compound	symmetry	theory	total spin moment per formula unit [μB]
niobium germanium carbide MAX phase	P6$_3$/mmc, #194	DFT-r2SCAN	0.00